Simulation summary

Calculations on orthorhombic Co2TiZr2Si3 (#36) with MACE-MPA-0 (machine-learned potential) yield a volume of the conventional unit cell of 476.9 Å³ and a number of formula units Z of 4.
Calculations on cubic LuBa2PO6 (#225) with DFT-r2SCAN yield a conventional cell volume of 504.6 Å³, a number of atoms in the cell of 40 and a volume per atom of 12.61 Å³.
With DFT-PBEsol, we obtain for rhombohedral AgAu4 (#166) a unit-cell volume (hexagonal axes) of 253.9 Å³ and a number of formula units Z of 3.
With r²SCAN+rVV10, we obtain for Li2ThTe3 (C2/m) a volume of the unit cell (Z = 4) of 703.2 Å³ and a volume per atom of 29.30 Å³.
With PET-MAD-S 1.6 (machine-learned potential), we obtain for B2PSb (P3m1) a volume of the conventional unit cell of 236.7 Å³ and a number of formula units Z of 4.
With PET-OMAD-S+D3(BJ) (machine-learned potential), we obtain for cubic Zn4S3O (#215) a unit cell volume of 133.5 Å³, a number of formula units Z of 1 and a volume per atom of 16.69 Å³.
Calculations on La6Te4SO (C2/m) with DFT-r2SCAN yield a volume of the unit cell (Z = 2) of 707.0 Å³ and a volume per atom of 29.46 Å³.
With DFT-PBE, we obtain for cubic BAs (F-43m) a unit-cell volume (8 atoms) of 111.2 Å³.
With DFT-r2SCAN, we obtain for Cs3PO4 (I-42m) a unit cell volume (Z = 2) of 366.7 Å³ and a volume per atom of 22.92 Å³.
Calculations on monoclinic AgLi2F6 (#14) with DFT-r2SCAN yield a unit cell volume of 198.7 Å³, a number of atoms in the cell of 18 and a volume per atom of 11.04 Å³.
With SevenNet-l3i5 (machine-learned potential), we obtain for trigonal AlLa3O6 (#156) a unit cell volume of 149.4 Å³ and a number of formula units Z of 1.
With DFT-HSE06, we obtain for chalcopyrite SnZnP2 (#122) a unit cell volume of 364.0 Å³ and a number of formula units Z of 4.
Calculations on 3R-WS2 (R3m) with DFT (LDA) yield a cell volume V (hexagonal axes) of 152.0 Å³ and a number of atoms in the cell of 9.
With r²SCAN+D4, we obtain for monoclinic V3CsSe3 (#11) a volume of the unit cell of 352.8 Å³, a number of atoms in the cell of 14 and a volume per atom of 25.20 Å³.
Calculations on hexagonal NiMoP2 (#194) with DFT-PBEsol yield a cell volume of 105.0 Å³ and a number of atoms in the cell of 8.
Calculations on monoclinic Cd5ZnMgTe7 (#8) with DFT-PBEsol yield a volume of the conventional unit cell of 926.2 Å³, a number of atoms in the cell of 28 and a volume per atom of 33.08 Å³.
Calculations on orthorhombic Ag4CaP2 (#65) with SOGGA yield a unit cell volume (14 atoms) of 244.0 Å³.
Calculations on orthorhombic BiCuK2 (#63) with r²SCAN+rVV10 yield a unit-cell volume of 530.1 Å³ and a number of formula units Z of 4.
With PET-OMat-S (machine-learned potential), we obtain for orthorhombic NbVO4 (#65) a unit cell volume (Z = 2) of 139.5 Å³.
With DFT-PBEsol, we obtain for orthorhombic SnPb4Se2Te3 (#44) a volume of the unit cell of 620.8 Å³ and a number of atoms in the cell of 20.
With DFT-HSE06, we obtain for orthorhombic CdAsP (#33) a volume of the conventional unit cell of 304.8 Å³ and a number of atoms in the cell of 12.
With r²SCAN0, we obtain for elpasolite LaNaCs2Cl6 (#225) a volume of the conventional unit cell (40 atoms) of 1331 Å³ and a volume per atom of 33.28 Å³.
Calculations on monoclinic ZnBe3At8 (#5) with r²SCAN+D3(BJ) yield a conventional cell volume (24 atoms) of 920.9 Å³ and a volume per atom of 38.37 Å³.
Calculations on orthorhombic MnTe (#36) with DFT-PBEsol yield a unit cell volume of 231.2 Å³ and a number of atoms in the cell of 8.